First-principles data

With r²SCAN+rVV10, we obtain for C6H20Br2N2O2 (P-1) a field gradient Vzz (O) of -13.5 ×10²¹ V/m², a field gradient's asymmetry (O) of 0.76, a quadrupole coupling size (O) of 8.38 MHz, a highest NQR line (O) of 2.31 MHz, a field gradient Vzz (N) of -3.15 ×10²¹ V/m² and a field gradient's asymmetry (N) of 0.10.
Calculations on BiCdPuO6 (P-31c) with r²SCAN+U yield a field gradient Vzz (Bi) of 6.71 ×10²¹ V/m², a field gradient's asymmetry (Bi) of 0.00, a quadrupole coupling size (Bi) of 68.4 MHz, a highest NQR line (Bi) of 11.4 MHz, a field gradient Vzz (Cd) of 4.81 ×10²¹ V/m² and a field gradient's asymmetry (Cd) of 0.00.
With r²SCAN, we obtain for the Mg-In-Sn compound Mg3In2Sn6 (#2) a field gradient Vzz (In) of -4.19 ×10²¹ V/m², a field gradient's asymmetry (In) of 0.79, a quadrupole coupling size (In) of 78.2 MHz and a highest NQR line (In) of 12.3 MHz.
With r²SCAN, we obtain for Ni2TaAl (P63/mmc) a field gradient Vzz (Ni) of 0.12 ×10²¹ V/m², a field gradient's asymmetry (Ni) of 0.00, a quadrupole coupling size (Ni) of 0.470 MHz, a highest NQR line (Ni) of 0.235 MHz, a field gradient Vzz (Ta) of -27.1 ×10²¹ V/m² and a field gradient's asymmetry (Ta) of 0.00.
Calculations on SSeTeZr (#11) with r²SCAN+rVV10 yield a field gradient Vzz (Se) of 32.4 ×10²¹ V/m², a field gradient's asymmetry (Se) of 0.02, a field gradient Vzz (S) of 1.57 ×10²¹ V/m², a field gradient's asymmetry (S) of 0.99, a quadrupole coupling size (S) of 2.64 MHz and a highest NQR line (S) of 1.52 MHz.
With r²SCAN+U, we obtain for the lanthanum nickel neptunium oxide LaNiNpO6 (#163) a field gradient Vzz (La) of -9.84 ×10²¹ V/m², a field gradient's asymmetry (La) of 0.00, a quadrupole coupling size (La) of 49.0 MHz, a highest NQR line (La) of 10.5 MHz, a field gradient Vzz (Ni) of -0.57 ×10²¹ V/m² and a field gradient's asymmetry (Ni) of 0.00.
Calculations on VSe2 (Cmce) with r²SCAN+rVV10 yield a field gradient Vzz (V) of -5.50 ×10²¹ V/m², a field gradient's asymmetry (V) of 0.01, a quadrupole coupling size (V) of 6.92 MHz and a highest NQR line (V) of 1.48 MHz.
Calculations on the Y-Ni-Ga compound YNiGa4 (#63) with r²SCAN yield a field gradient Vzz (Y) of 4.67 ×10²¹ V/m², a field gradient's asymmetry (Y) of 0.12, a field gradient Vzz (Ni) of -1.70 ×10²¹ V/m², a field gradient's asymmetry (Ni) of 0.26, a quadrupole coupling size (Ni) of 6.67 MHz and a highest NQR line (Ni) of 3.37 MHz.
Calculations on MgS (P63/m) with r²SCAN+rVV10 yield a field gradient Vzz (Mg) of 1.03 ×10²¹ V/m², a field gradient's asymmetry (Mg) of 0.56, a quadrupole coupling size (Mg) of 4.95 MHz, a highest NQR line (Mg) of 1.41 MHz, a field gradient Vzz (S) of -1.24 ×10²¹ V/m² and a field gradient's asymmetry (S) of 0.45.
Calculations on SrMg2Al2 (I4/mmm) with r²SCAN yield a field gradient Vzz (Sr) of 3.19 ×10²¹ V/m², a field gradient's asymmetry (Sr) of 0.00, a quadrupole coupling size (Sr) of 23.6 MHz, a highest NQR line (Sr) of 3.93 MHz, a field gradient Vzz (Mg) of -0.43 ×10²¹ V/m² and a field gradient's asymmetry (Mg) of 0.00.
With r²SCAN, we obtain for the La-Ru-Zn-Ga compound LaRuZnGa2 (#123) a field gradient Vzz (Ga) of -17.3 ×10²¹ V/m², a field gradient's asymmetry (Ga) of 0.18, a quadrupole coupling size (Ga) of 71.6 MHz and a highest NQR line (Ga) of 36.0 MHz.
Calculations on ThSc3Ru4 (R-3m) with r²SCAN yield a field gradient Vzz (Th) of -2.23 ×10²¹ V/m², a field gradient's asymmetry (Th) of 0.00, a quadrupole coupling size (Th) of 168 MHz and a highest NQR line (Th) of 50.3 MHz.
Calculations on the scandium gallium telluride Sc3GaTe2 (#12) with r²SCAN yield a field gradient Vzz (Ga) of -0.94 ×10²¹ V/m², a field gradient's asymmetry (Ga) of 0.18, a quadrupole coupling size (Ga) of 3.89 MHz and a highest NQR line (Ga) of 1.95 MHz.
Calculations on Br2ClIn2Tl (#139) with r²SCAN+rVV10 yield a field gradient Vzz (Tl) of -3.81 ×10²¹ V/m², a field gradient's asymmetry (Tl) of 0.00, a field gradient Vzz (In) of 0.96 ×10²¹ V/m², a field gradient's asymmetry (In) of 0.00, a quadrupole coupling size (In) of 17.9 MHz and a highest NQR line (In) of 2.98 MHz.
Calculations on the cesium lanthanum terbium selenide Cs3La2TbSe6 (#12) with r²SCAN+rVV10 yield a field gradient Vzz (La) of 4.93 ×10²¹ V/m², a field gradient's asymmetry (La) of 0.03, a quadrupole coupling size (La) of 24.6 MHz and a highest NQR line (La) of 5.26 MHz.
Calculations on the Sr-Ca-Rh-In compound SrCa2RhIn (#123) with r²SCAN yield a field gradient Vzz (Rh) of -16.8 ×10²¹ V/m² and a field gradient's asymmetry (Rh) of 0.00.
With r²SCAN+U, we obtain for the rubidium zinc nickel fluoride Rb2ZnNiF6 (#225) a field gradient Vzz (F) of 10.8 ×10²¹ V/m² and a field gradient's asymmetry (F) of 0.00.
Calculations on Sc2Fe3Pt (P63/mmc) with r²SCAN yield a field gradient Vzz (Sc) of -0.45 ×10²¹ V/m², a field gradient's asymmetry (Sc) of 0.00, a quadrupole coupling size (Sc) of 2.42 MHz, a highest NQR line (Sc) of 0.518 MHz, a field gradient Vzz (Fe) of -5.06 ×10²¹ V/m² and a field gradient's asymmetry (Fe) of 0.29.
Calculations on C9H9Cl2NO (P-1) with r²SCAN+rVV10 yield a field gradient Vzz (O) of -14.8 ×10²¹ V/m², a field gradient's asymmetry (O) of 0.20, a quadrupole coupling size (O) of 9.17 MHz, a highest NQR line (O) of 2.73 MHz, a field gradient Vzz (N) of -13.2 ×10²¹ V/m² and a field gradient's asymmetry (N) of 0.69.
With r²SCAN, we obtain for the Ac-Ni-In compound Ac2Ni2In (#65) a field gradient Vzz (In) of -5.29 ×10²¹ V/m², a field gradient's asymmetry (In) of 0.42, a quadrupole coupling size (In) of 98.8 MHz and a highest NQR line (In) of 16.2 MHz.
Calculations on Y3Ni2AuIn3 (P-62m) with r²SCAN yield a field gradient Vzz (In) of -12.8 ×10²¹ V/m², a field gradient's asymmetry (In) of 0.38, a quadrupole coupling size (In) of 239 MHz and a highest NQR line (In) of 39.4 MHz.
With r²SCAN+rVV10, we obtain for the cesium mercury selenide Cs2Hg3Se4 (#72) a field gradient Vzz (Cs) of 5.37 ×10²¹ V/m², a field gradient's asymmetry (Cs) of 0.35, a quadrupole coupling size (Cs) of 0.445 MHz, a highest NQR line (Cs) of 0.094 MHz, a field gradient Vzz (Se) of -25.1 ×10²¹ V/m² and a field gradient's asymmetry (Se) of 0.85.
Calculations on Br2EuH6N2 (#12) with r²SCAN+rVV10 yield a field gradient Vzz (Eu) of -16.7 ×10²¹ V/m², a field gradient's asymmetry (Eu) of 0.27, a quadrupole coupling size (Eu) of 364 MHz, a highest NQR line (Eu) of 108 MHz, a field gradient Vzz (N) of -7.11 ×10²¹ V/m² and a field gradient's asymmetry (N) of 0.03.
With r²SCAN, we obtain for BN6P3 (#14) a field gradient Vzz (B) of -0.25 ×10²¹ V/m², a field gradient's asymmetry (B) of 0.31, a quadrupole coupling size (B) of 0.242 MHz and a highest NQR line (B) of 0.123 MHz.
With r²SCAN+rVV10, we obtain for the yttrium indium uranium selenide Y3In3USe8 (#166) a field gradient Vzz (Y) of 1.25 ×10²¹ V/m², a field gradient's asymmetry (Y) of 0.02, a field gradient Vzz (In) of -2.14 ×10²¹ V/m², a field gradient's asymmetry (In) of 0.11, a quadrupole coupling size (In) of 40.0 MHz and a highest NQR line (In) of 6.66 MHz.
With r²SCAN+rVV10, we obtain for C14H12AgN3O5 (#2) a field gradient Vzz (Ag) of 17.7 ×10²¹ V/m² and a field gradient's asymmetry (Ag) of 0.65.
With r²SCAN+U+rVV10, we obtain for KTiCl4 (C2/c) a field gradient Vzz (K) of -1.46 ×10²¹ V/m², a field gradient's asymmetry (K) of 0.99, a quadrupole coupling size (K) of 2.14 MHz, a highest NQR line (K) of 1.23 MHz, a field gradient Vzz (Ti) of 7.59 ×10²¹ V/m² and a field gradient's asymmetry (Ti) of 0.44.
Calculations on Lu2O7Si2 (#14) with r²SCAN yield a field gradient Vzz (Lu) of 20.0 ×10²¹ V/m², a field gradient's asymmetry (Lu) of 0.48, a quadrupole coupling size (Lu) of 1684 MHz, a highest NQR line (Lu) of 352 MHz, a field gradient Vzz (Si) of 1.81 ×10²¹ V/m² and a field gradient's asymmetry (Si) of 0.65.
Calculations on CaCm2H8 (Immm) with r²SCAN yield a field gradient Vzz (Ca) of 1.14 ×10²¹ V/m², a field gradient's asymmetry (Ca) of 0.39, a quadrupole coupling size (Ca) of 1.12 MHz and a highest NQR line (Ca) of 0.237 MHz.
With r²SCAN, we obtain for the europium platinum germanide EuPt4Ge12 (#204) a field gradient Vzz (Ge) of 4.93 ×10²¹ V/m², a field gradient's asymmetry (Ge) of 0.25, a quadrupole coupling size (Ge) of 23.4 MHz and a highest NQR line (Ge) of 3.87 MHz.
With r²SCAN, we obtain for Mg2Ir2Ga (Immm) a field gradient Vzz (Mg) of -1.69 ×10²¹ V/m², a field gradient's asymmetry (Mg) of 0.53, a quadrupole coupling size (Mg) of 8.12 MHz, a highest NQR line (Mg) of 2.32 MHz, a field gradient Vzz (Ga) of 18.8 ×10²¹ V/m² and a field gradient's asymmetry (Ga) of 0.56.
Calculations on the yttrium copper sulfide YCuS2 (#14) with r²SCAN yield a field gradient Vzz (Y) of -4.96 ×10²¹ V/m², a field gradient's asymmetry (Y) of 0.46, a field gradient Vzz (Cu) of 1.22 ×10²¹ V/m², a field gradient's asymmetry (Cu) of 0.75, a quadrupole coupling size (Cu) of 6.48 MHz and a highest NQR line (Cu) of 3.53 MHz.